Computed values

compound & space group & method & remark & result & expt. \\
\hline
AgRb2Cs3Sb2 & No. 166 & r²SCAN & - & mass density 4.351 g/cm^3; mean distance to the closest neighbouring atom 3.392 Å; a-axis length 6.376 Å; lattice parameter c 29.95 Å; avg. NN distance at the Ag site (2 neighbors) 2.690 Å & - \\
GeTaS4 & C2/m & r²SCAN+rVV10 & - & mass density 4.77 g/cm^3; formation energy with respect to competing phases 105 meV/atom; cohesive energy 4.82 eV/atom; DOS(EF) 0.12 per eV per atom & - \\
amorphous Zr80Mg12Sr8 oxynitride with 17% N & - & r²SCAN+rVV10 & a learned potential made the glass & ρ 5.18 g/cm^3 & - \\
In2O3-Ga2O3-SnO2 glass (26.9 mol% Ga2O3 and 14.8 mol% SnO2, balance In2O3) & - & r²SCAN+rVV10 & a learned potential made the glass & ρ 6.440 g/cm^3; elastic modulus (E) 113.340 GPa; average number of nearest neighbors per cation 5.400; average bond length 2.087 Å; formation energy per atom (E_form) -1.839 eV/atom & - \\
Zn4TaTi5 & No. 123 & r²SCAN & - & mass density 7.12 g/cm^3 & - \\
PtZrVS6 & No. 156 & rVV10 & - & mass density 4.844 g/cm^3; mean distance to the closest neighbouring atom 2.476 Å; a-axis length 3.567 Å; lattice parameter c 16.48 Å; avg. NN distance at the V site (6 neighbors) 2.447 Å & - \\
CrRa5N5 & No. 12 & r²SCAN+rVV10 & - & mass density 7.21 g/cm^3; formation energy with respect to competing phases -33 meV/atom; cohesive energy 4.10 eV/atom & - \\
Al0.83Sc0.17O1.13N0.25 glass & - & r²SCAN+rVV10 & a learned potential made the glass & ρ 3.217 g/cm^3; elastic modulus (E) 161.472 GPa; average number of nearest neighbors per cation 4.627; average bond length 1.887 Å; formation energy per atom (E_form) -2.941 eV/atom & - \\
SnCoGe & No. 129 & r²SCAN & - & mass density 8.14 g/cm^3; formation energy with respect to competing phases 136 meV/atom; cohesive energy 3.89 eV/atom; DOS(EF) 0.56 per eV per atom & - \\
ZrN & P63/mmc & r²SCAN & - & mass density 7.12 g/cm^3; formation energy with respect to competing phases 141 meV/atom; cohesive energy 7.05 eV/atom; DOS(EF) 0.20 per eV per atom & ZrN (NaCl type, Fm-3m): cohesive energy 7.52 eV per atom; ZrN (fcc, Fm-3m): density 7.35 g/cm³ \\
K8Li8Pb7TiF48 & P312 & PBE0 & - & mass density 3.87 g/cm^3; formation energy with respect to competing phases 1 meV/atom & - \\
Mn2Ga2Se5 & P-3m1 & r²SCAN+rVV10 & - & mass density 5.20 g/cm^3; formation energy with respect to competing phases 20 meV/atom; cohesive energy 3.73 eV/atom & - \\
AlNi2Sr & No. 166 & r²SCAN & - & mass density 4.887 g/cm^3; mean distance to the closest neighbouring atom 2.547 Å; a-axis length 4.152 Å; lattice parameter c 15.84 Å; avg. NN distance at the Al site (6 neighbors) 2.416 Å & - \\
Cr5Te4 & No. 87 & GGA-PBEsol & - & mass density 7.764 g/cm^3; mean distance to the closest neighbouring atom 2.513 Å; a-axis length 9.267 Å; lattice parameter c 3.837 Å; average distance from the Cr site to its first coordination shell 2.560 Å & - \\
Cs3AuPb4 & Pmmn & r²SCAN & - & mass density 6.47 g/cm^3; formation energy with respect to competing phases -33 meV/atom; cohesive energy 2.49 eV/atom & - \\
HfO2-Y2O3-SiO2 glass (molar ratio 57.5:19.8:22.8) & - & r²SCAN+rVV10 & a learned potential made the glass & ρ 6.72 g/cm^3 & - \\
SiO2-doped HfO2 glass (20 mol% SiO2) & - & r²SCAN+rVV10 & a learned potential made the glass & ρ 7.994 g/cm^3; elastic modulus (E) 138.710 GPa; average number of nearest neighbors per cation 5.828; average bond length 2.036 Å; formation energy per atom (E_form) -3.559 eV/atom & - \\
NiZnO2 & No. 123 & r²SCAN+U & - & mass density 6.87 g/cm^3; formation energy with respect to competing phases 55 meV/atom & - \\
Fe4MnSiB2 & No. 140 & r²SCAN & - & mass density 6.90 g/cm^3; formation energy with respect to competing phases 31 meV/atom; cohesive energy 5.15 eV/atom; DOS(EF) 0.49 per eV per atom & - \\
B2O3-GeO2-SiO2 glass (molar ratio 32.5:51.7:15.9) & - & r²SCAN+rVV10 & a learned potential made the glass & ρ 2.752 g/cm^3; elastic modulus (E) 38.579 GPa; average number of nearest neighbors per cation 3.527; average bond length 1.574 Å; formation energy per atom (E_form) -2.222 eV/atom & - \\
Cr4S5 & No. 36 & r²SCAN & - & mass density 4.05 g/cm^3; formation energy with respect to competing phases 51 meV/atom; cohesive energy 4.13 eV/atom; DOS(EF) 0.35 per eV per atom & - \\
MnBa3O5 & No. 140 & r²SCAN+U & - & mass density 5.83 g/cm^3; formation energy with respect to competing phases 52 meV/atom & - \\
tetragonal SnP & - & r²SCAN & - & mass density 5.55 g/cm^3; formation energy with respect to competing phases 41 meV/atom; cohesive energy 3.33 eV/atom; DOS(EF) 0.24 per eV per atom & density 5.68 g/cm³ (GeP type, tetragonal, high-pressure phase quenched to ambient, powder X-ray diffraction) \\
Sn3Zn6La2 & No. 189 & r²SCAN & - & mass density 7.06 g/cm^3; cohesive energy 2.82 eV/atom; DOS(EF) 0.168 per eV per atom & - \\
BiAgNa2 & No. 63 & r²SCAN+rVV10 & - & mass density 5.63 g/cm^3; formation energy with respect to competing phases 10 meV/atom; cohesive energy 2.33 eV/atom & - \\
ordered Rb0.5K0.5Si & No. 195 & r²SCAN & - & mass density 2.26 g/cm^3; formation energy with respect to competing phases 4 meV/atom; cohesive energy 2.87 eV/atom & - \\
CoRh3Ga4 & P4/mmm & r²SCAN & - & mass density 10.2 g/cm^3 & - \\
Ti5HfO6 & No. 189 & r²SCAN & - & mass density 6.72 g/cm^3; formation energy with respect to competing phases 61 meV/atom; cohesive energy 6.69 eV/atom; DOS(EF) 0.08 per eV per atom & - \\
BiSn2Ga & No. 160 & r²SCAN+rVV10 & - & mass density 6.43 g/cm^3; formation energy with respect to competing phases 20 meV/atom; cohesive energy 3.11 eV/atom; DOS(EF) 0.05 per eV per atom & - \\
SiO2 & No. 122 & r²SCAN+rVV10 & - & mass density 2.31 g/cm^3; cohesive energy 6.54 eV/atom & SiO2 (amorphous, fused quartz): density 2200 kg/m³ (298 K); SiO2 (α-quartz, P3221): cohesive energy 1859 kJ/mol (298 K, enthalpy of atomisation from thermochemical data) \\
amorphous Si71P15Zr14 oxide & - & r²SCAN+rVV10 & a learned potential made the glass & ρ 2.67 g/cm^3 & - \\
Ag4SeF2 & No. 139 & HSE06+D3 & - & mass density 6.094 g/cm^3; mean distance to the closest neighbouring atom 2.238 Å; a-axis length 5.000 Å; lattice parameter c 11.96 Å; avg. NN distance at the Se site (6 neighbors) 2.486 Å & - \\